Calculated properties

When Hf₂SrO₂N₂ (No. 166) is calculated with rev-vdW-DF2, the unit cell volume (hexagonal axes) is 318.2 Å³ and the number of formula units Z is 3.